WC-type NbN (space group P6̄m2) was studied in r2SCAN, where its unit cell volume equals 22.17 Å³ and its number of formula units Z equals 1. KPd₃As₄ (space group P6/mmm) was studied in r2SCAN, where its unit cell volume equals 206.0 Å³ and its number of formula units Z equals 1.